DFT results

rVV10 gives HfSiTe [P4/nmm, #129] a cell volume of 138.3 Å³ and a number of formula units Z of 2.
PBE+U gives LuEu4Mo2B7 [Cmmm, #65] a volume of the unit cell (Z = 2) of 503.4 Å³.
LDA gives V6RuMo [P4/mmm, #123] a cell volume of 102.5 Å³ and a number of formula units Z of 1.
HSE06 gives HgZnSeTe [R3m, #160] a cell volume (hexagonal axes) of 349.0 Å³ and a number of atoms in the cell of 12.
r2SCAN predicts that Mn6MoW2 [Fmmm, #69] (remark: doubtful) has a volume of the unit cell (Z = 4) of 512.7 Å³ and a volume per atom of 14.24 Å³.
r²SCAN+rVV10 predicts that RaMg2As2 [P-3m1] has a unit-cell volume (Z = 1) of 139.2 Å³.
r²SCAN+U predicts that Pb2MnO4 [P-421c] has a unit cell volume of 855.7 Å³ and a number of formula units Z of 8.
r²SCAN+rVV10 predicts that Rb2PtAs2 [Cmcm, #63] has a unit cell volume of 599.4 Å³, a number of formula units Z of 4 and a volume per atom of 29.97 Å³.
PBEsol gives cubic SrSnO3 [Pm-3m, #221] a volume of the conventional unit cell (5 atoms) of 66.86 Å³ and a volume per atom of 13.37 Å³.
r2SCAN gives CaCuMgVSe4 [P4/nmm, #129] a unit cell volume of 337.0 Å³ and a number of atoms in the cell of 16.
r2SCAN gives Ba3MgRe2O9 [P-3m1] a unit cell volume (15 atoms) of 197.8 Å³.
PET-MAD-S 1.6 (machine-learned potential) gives Sr4Au6GaSi [Fmm2] a unit cell volume of 1212 Å³, a number of atoms in the cell of 48 and a volume per atom of 25.26 Å³.